Calculated properties

iodine monofluoride (IF) (P2_1/c) by rVV10 -> minimum optical phonon frequency ω_min at the Γ point (imaginary modes negative) 15.58 cm^-1
MoNiGe (P-6m2) by HSE -> minimum optical phonon frequency ω_min at the Γ point (imaginary modes negative) 77.03 cm^-1
Li2ThBr2I4 (C2/m) by PET-MAD-S 1.6 (machine-learned potential) -> minimum optical phonon frequency ω_min at the Γ point (imaginary modes negative) 27.39 cm^-1
Hf2ZrIn3 (Cmmm) by GGA-PBEsol -> minimum optical phonon frequency ω_min at the Γ point (imaginary modes negative) 105.3 cm^-1
Na2YAsO4 (P2/m) by GGA-PBEsol -> minimum optical phonon frequency ω_min at the Γ point (imaginary modes negative) -270.8 cm^-1, direction-averaged optical dielectric constant 4.812, n_avg (long-wavelength limit, mean over directions) 2.194
Ca2ThS4 (Cmmm), -1.5% uniaxial strain along [001] by r²SCAN -> minimum optical phonon frequency ω_min at the Γ point (imaginary modes negative) 62.22 cm^-1, direction-averaged optical dielectric constant 4.516, n_avg (long-wavelength limit, mean over directions) 2.125
La3InO (P4/mmm) by MACE-MPA-0 (machine-learned potential) -> minimum optical phonon frequency ω_min at the Γ point (imaginary modes negative) 66.36 cm^-1
hexagonal-diamond germanium (P6_3/mmc), ε_[1-100] = -1%, uniaxial by DFT-LDA -> minimum optical phonon frequency ω_min at the Γ point (imaginary modes negative) 47.27 cm^-1
LaSc4 (I4/mmm), ε = +2.4% along [001], all other strain components zero by GGA-PBEsol -> minimum optical phonon frequency ω_min at the Γ point (imaginary modes negative) 57.86 cm^-1
Li4Co3IrTe8 (R-3m) by SevenNet-l3i5 (machine-learned potential) -> minimum optical phonon frequency ω_min at the Γ point (imaginary modes negative) -124.6 cm^-1
L12 MnNi3 (Pm-3m), -1.6% biaxial strain in the (001) plane by HSE12s -> minimum optical phonon frequency ω_min at the Γ point (imaginary modes negative) 160.5 cm^-1
CoPt3 (Pm-3m), [110]–[001] shear strain: +1.2% by PET-OMat-S (machine-learned potential) -> minimum optical phonon frequency ω_min at the Γ point (imaginary modes negative) 104.0 cm^-1
Ta4Nb3 (I4/mmm) by GGA-PBEsol -> minimum optical phonon frequency ω_min at the Γ point (imaginary modes negative) 44.13 cm^-1
Pb2TiNbO6 (P4/mmm) by GGA-PBEsol -> minimum optical phonon frequency ω_min at the Γ point (imaginary modes negative) -28.53 cm^-1
ZrTaC (R3m) by SevenNet-l3i5 (machine-learned potential) -> minimum optical phonon frequency ω_min at the Γ point (imaginary modes negative) 134.5 cm^-1
Ga3AlSbAs3 (Pm) by GGA-PBEsol -> minimum optical phonon frequency ω_min at the Γ point (imaginary modes negative) 38.41 cm^-1
InCdGaF6 (P312) by PET-MAD-S 1.6 (machine-learned potential) -> minimum optical phonon frequency ω_min at the Γ point (imaginary modes negative) 50.58 cm^-1
CaMgGe (P63/mmc) by SevenNet-0 (machine-learned potential) -> minimum optical phonon frequency ω_min at the Γ point (imaginary modes negative) -75.33 cm^-1
TlAl3P4 (P3m1) by r²SCAN -> minimum optical phonon frequency ω_min at the Γ point (imaginary modes negative) 48.52 cm^-1
Hf5Pd (P4/mmm) by GGA-PBEsol -> minimum optical phonon frequency ω_min at the Γ point (imaginary modes negative) 53.73 cm^-1
Ti5Pd (Cmmm), ε = +3% along [100], all other strain components zero by r²SCAN -> minimum optical phonon frequency ω_min at the Γ point (imaginary modes negative) 39.15 cm^-1
BaMgAg2In2 (P-3m1) by HSE -> minimum optical phonon frequency ω_min at the Γ point (imaginary modes negative) 45.20 cm^-1
Cs2Na2HgSb2 (R-3m), on the lattice of Cs2Na2HgAs2 by BLYP+D3(BJ) -> minimum optical phonon frequency ω_min at the Γ point (imaginary modes negative) 24.07 cm^-1
Zn3S2Se (P3m1), +1.5% biaxial strain in the (0001) plane by GGA-PBEsol -> minimum optical phonon frequency ω_min at the Γ point (imaginary modes negative) 58.33 cm^-1, κl,avg (300 K) 15.90 W/(m K), κL (⊥ c, 300 K) 16.85 W/(m K), lattice contribution to the c-axis thermal conductivity at 300 K 14.01 W/(m K), average κL at 300 K (isotopically pure) 16.65 W/(m K)